| Formula | Space group | Case | Method | Remark | Result |
|---|---|---|---|---|---|
| Al5Ba3 | P6_3/mmc | - | r²SCAN | - | average second-order on-site IFC of Ba atoms 52 N/m; average second-order on-site IFC of Al atoms 69 N/m |
| Pb2NbO8Se2Cl | P2_1 | O_Cl, in the growth limit that most favours this defect | r2SCAN with HSE06 band edges | further charges may be stable | formation energy (EF = Eg/2) 1.34 eV |